Computed values

Q: What does HSE give for PbHg₄F₁₀ in I4/m?
A: The theoretical E_g^dir is 3.66 eV, the theoretical E_gap with SO coupling is 2.89 eV and the theoretical smallest direct gap including spin–orbit coupling (SOC) is 3.63 eV.